{"formula": "tetragonal CaPdAuGa2", "sg": "P4/nmm", "xc": "DFT-r2SCAN", "Pd quadrupolar coupling magnitude [MHz]": 46.1, "max. NQR freq. (Pd) [MHz]": 13.8}
{"formula": "InSbS3", "sg": "Pnma", "case": "interstitial In", "xc": "r²SCAN+rVV10 with HSE06 band edges", "remark": "further charges may be stable", "(+3/+1) transition level above the valence band [eV]": 1.38, "(+3/+1) transition level below the conduction band [eV]": 0.75}